According to GGA-PBE, MoCoSi (space group F-43m) has a volume of the conventional unit cell (Z = 4) of 170.6 Å³. At the TPSS level, L10 TiIr shows a volume of the conventional unit cell of 29.70 Å³, a number of atoms in the cell of 2 and a volume per atom of 14.85 Å³. According to r²SCAN, Ag5Au6Ge (space group Immm) has a volume of the conventional unit cell of 418.3 Å³ and a number of atoms in the cell of 24. At the GGA-PBEsol level, LaBi3O4S2 (space group Amm2) shows a volume of the conventional unit cell of 354.0 Å³ and a number of formula units Z of 2. At the PBEsol, at 300 K with vibrations, on the crystal relaxed again in that level, rocksalt rubidium chloride (space group Fm-3m) shows a volume of the conventional unit cell of 290.5 Å³, a number of atoms in the cell of 8 and a volume per atom of 36.31 Å³. At the r²SCAN level, HgCd4SSe4 (space group R3m) shows a volume of the conventional unit cell (hexagonal axes, 30 atoms) of 850.4 Å³ and a volume per atom of 28.35 Å³. At the r²SCAN level, Fe3As (space group Pm-3m) shows a volume of the conventional unit cell of 51.00 Å³, a number of formula units Z of 1 and a volume per atom of 12.75 Å³. According to r2SCAN+rVV10, TaNb3As2N2 (space group Cm) has a volume of the conventional unit cell (16 atoms) of 227.9 Å³.